Computed values

* Cd<sub>8</sub>S<sub>5</sub>Te<sub>3</sub> [P3m1, #156]: Stillinger-Weber (force field) shear modulus (Hill average) 28.55 GPa, Young's modulus (Hill average) 72.33 GPa, elastic constant C11 87.90 GPa, elastic constant C12 32.27 GPa, elastic constant C13 31.04 GPa, elastic constant C33 100.9 GPa
* NiPd<sub>6</sub>Ga<sub>2</sub> [Fmmm, #69]: r²SCAN states at the Fermi level 0.40 per eV per atom
* LaSc3Si3 [P-1]: r²SCAN density 4.01 g/cm³, energy above competing phases 33 meV/atom, cohesive energy 5.09 eV/atom, states at Fermi level 0.68 per eV per atom
* Ni<sub>2</sub>CrS<sub>4</sub> [Cm, #8], double counting: fixed, bands: pbesol, kelvin: 600: PBEsol+DMFT at 600 K with a fixed double counting magnetic ions' share of the states at the poorer edge of the gap by DMFT, taken as 0 if there is no gap or a wide band sets it 0.00 %
* Ti<sub>2</sub>NbN<sub>3</sub> [Immm, #71]: PET-MAD-S 1.6 (machine-learned potential) energy of formation -1.72 eV per atom
* Y<sub>4</sub>MgCu [F-43m, #216]: r²SCAN density 4.43 g/cm³
* Ni<sub>8</sub>RuPt<sub>2</sub> [P-1, #2]: r²SCAN sizes of spin moments (with spin-orbit coupling, Ni) 0.86 μB, sizes of spin moments (with spin-orbit coupling, Ru) 1.41 μB, sizes of spin moments (with spin-orbit coupling, Pt) 0.39 μB, net spin moment (with spin-orbit coupling) 8.53 μB per formula unit
* V(CO3)2 [P21/c]: r2SCAN+U shifted to the HSE06 gap calculated onset above band gap 0.20 eV, onset of direct absorption at 10 per μm 2.93 eV, direct absorption at 589 nm 0.00 per μm, efficiency of an ideal solar cell 0.5 μm thick by direct absorption 6.6 %
* C10H12N2O2 [P-1]: r2SCAN+rVV10 energy of formation -0.17 eV per atom
* In<sub>2</sub>SnTe [I-42d, #122], substitutional cadmium impurity at the indium site, 1/16 substitution: mBEEF (remark: doubtful: it includes the strain energy of another functional's geometry) substitution energy 0.45 eV
* chromium tantalate (CrTaO<sub>4</sub>) [Pmc2<sub>1</sub>, #26]: r2SCAN+U (remark: the magnetic order is undecided) largest atomic moment 2.45 μB, magnetisation 0.49 T, lead of parallel spins over the best other order 0.0 meV per magnetic atom
* nickel(II) bromide (NiBr<sub>2</sub>) [R-3m, #166], temp. 300 K: r2SCAN+U+rVV10 lattice thermal conductivity 7.1 W/(m K), isotopically pure lattice thermal conductivity 7.2 W/(m K), lattice thermal conductivity in 100 nm grains 5.4 W/(m K), lattice thermal diffusivity 4.2 mm²/s, isochoric heat capacity 1.68 MJ/(m³ K), heat capacity weighted anharmonic linewidth percent of frequency 1.3
* TiPd<sub>6</sub>Zn<sub>5</sub> [P2/m, #10]: r²SCAN elastic constant (C44) 62.7 GPa, elastic constant (C55) 42.6 GPa, elastic constant (C66) 68.5 GPa, elastic constant (C15) -22.9 GPa, elastic constant (C25) 27.5 GPa, elastic constant (C35) -9.1 GPa
* Cs<sub>2</sub>ReBrCl<sub>5</sub> [I4mm, #107]: r2SCAN+rVV10 shifted to the HSE06 gap refractive index at 589 nm (across c) 1.90, refractive index at 589 nm (along c) 1.94
* MgPd<sub>5</sub>P<sub>2</sub> [Immm, #71]: r²SCAN field gradient Vzz (Mg) 1.37 ×10²¹ V/m², field gradient's asymmetry (Mg) 0.68, quadrupole coupling size (Mg) 6.57 MHz, highest NQR line (Mg) 1.83 MHz, field gradient Vzz (P) -5.43 ×10²¹ V/m², field gradient's asymmetry (P) 0.71
* AcSF [P4/nmm, #129], substitutional cerium impurity at the actinium site: r2SCAN with HSE06 band edges zero phonon line (electron capture at charge +1) 2.01 eV, relaxation energy (electron capture at charge +1) 0.56 eV, mean phonon energy (electron capture at charge +1) 32 meV, lower bound on the Huang Rhys factor (electron capture at charge +1) 17.4, classical barrier to nonradiative capture (electron capture at charge +1) 0.92 eV, emission peak if radiative (electron capture at charge +1) 1.44 eV
* KAg2MoCl8 [P-1]: r2SCAN+U+rVV10 calculated whole band gap of the insulating spin 1.94 eV
* Ba2PtP3 [P21/c]: HSE06 calculated band gap 0.00 eV
* vacancy-ordered double perovskite Cs<sub>2</sub>NbCl<sub>6</sub>: r2SCAN+rVV10 magnetisation 0.044 T
* Y<sub>2</sub>SbO<sub>5</sub> [P1, #1]: r2SCAN+rVV10 net moment 0.00 μB per atom
* amorphous As17Ge11Si10Se62: r2SCAN+rVV10 (remark: a learned potential made the glass; this method failed its lab check; its conductivities tend to be low) Allen-Feldman thermal conductivity at 300 K 0.139 W/(m K), thermal diffusivity at 300 K 0.111 mm²/s
* NaCoF<sub>6</sub> [R-3m, #166]: r2SCAN+U calculated band gap 1.29 eV
* CdSc<sub>2</sub>Se<sub>4</sub> [Fd-3m, #227], cadmium-on-selenium antisite defect, in the growth limit that most favours this defect: r2SCAN+rVV10 with HSE06 band edges formation energy with Fermi level in mid gap 1.17 eV
* KNbF6 [P42/mcm]: r2SCAN shifted to the HSE06 gap refractive index at long wavelengths 1.49, electronic permittivity 2.21, refractive index at 589 nm 1.50, birefringence at long wavelengths 0.003, birefringence at 589 nm 0.003, Abbe number 56